DFT results

r2SCAN run on Zn4S2SeTe (No. 115) finished: cell volume = 179.5 Å³, number of formula units Z = 1
r2SCAN run on Sr3AlZrTaO9 (P3m1) finished: volume of the conventional unit cell (Z = 1) = 188.8 Å³, volume per atom = 12.59 Å³
r2SCAN run on MoZn3O6 (No. 146) finished: volume of the unit cell (hexagonal axes) = 323.5 Å³, number of atoms in the cell = 30
PBEsol run on In3MgSr (No. 22) finished: unit-cell volume (20 atoms) = 544.6 Å³
r²SCAN+U run on CrNbVO6 (P42nm) finished: unit cell volume (18 atoms) = 188.8 Å³
PBE+D3(BJ) run on TiHfS4 (No. 10) finished: cell volume V = 118.7 Å³, number of atoms in the cell = 6
r²SCAN+D3(BJ)+SOC run on C3Cl3BrN2S3 (No. 11) finished: volume of the conventional unit cell (Z = 2) = 513.6 Å³, volume per atom = 21.40 Å³
SOGGA run on Li2BaMg2Ga2 (R-3m) finished: volume of the unit cell (hexagonal axes) = 491.5 Å³, number of atoms in the cell = 21
MACE-MPA-0 (machine-learned potential) run on Cd5ZnS3Se3 (R3) finished: unit cell volume (hexagonal axes) = 973.1 Å³, number of atoms in the cell = 36, volume per atom = 27.03 Å³
r²SCAN+rVV10 run on FeHoB (No. 129) finished: volume of the unit cell (6 atoms) = 91.86 Å³
HSE06+D3 run on NbAu4Sb4P7F48 (No. 1) finished: cell volume (Z = 1) = 1043 Å³
SevenNet-l3i5 (machine-learned potential) run on zinc metatitanate (No. 2) finished: unit cell volume (Z = 2) = 147.4 Å³, volume per atom = 14.74 Å³
SOGGA run on Lu2SrS4 (No. 227) finished: unit-cell volume (56 atoms) = 1472 Å³
PBEsol run on Sr2LuGaO5 (Ima2) finished: volume of the conventional unit cell (36 atoms) = 532.8 Å³, volume per atom = 14.80 Å³
r2SCAN run on BST50 (No. 225) finished: unit cell volume = 494.0 Å³, number of atoms in the cell = 40
PBE+U run on GdNi4C (P6/mmm) finished: unit cell volume = 148.6 Å³, number of atoms in the cell = 12, volume per atom = 12.38 Å³